DFT results

Task: estimate the HSE06 hybrid DFT result for Li3ScU2S6 (space group C2/m, monoclinic).
Answer: calculated band-gap energy 0.3 eV

Q: What does r²SCAN with HSE06 band edges give for O vacancy in BiMgVO5 (space group P21/c) (site 4e at 0.24 0.03 0.98) (remark: further charges may be stable)?
A: The emission FWHM at 300 K for hole capture in charge state 0 is 0.60 eV.